{"formula": "Zn2Mo3O8", "sg": "P63mc", "case": "Cr on Mo's site", "xc": "the study of a defect (r²SCAN, along one configuration coordinate)", "full width at half maximum of the defect emission at room temperature [eV]": 0.52, "total Huang-Rhys (HR) factor of the defect centre": 9.3}
{"formula": "Sr2HfO4", "sg": "P42/ncm", "case": "substitutional Lu impurity at the Hf site", "xc": "the study of a defect (r²SCAN, along one configuration coordinate)", "full width at half maximum of the defect emission at room temperature [eV]": 0.61, "total Huang-Rhys (HR) factor of the defect centre": 11.3}